| Formula | Symmetry | Theory | Result |
|---|---|---|---|
| CsRb3Cl4 | R-3m | r2SCAN+rVV10 | unit-cell volume (hexagonal axes) 877.9 Å³; number of formula units Z 3 |
| Ta4Mo3 | I4/mmm | DFT-PBEsol | conventional cell volume 230.7 Å³; number of atoms in the cell 14 |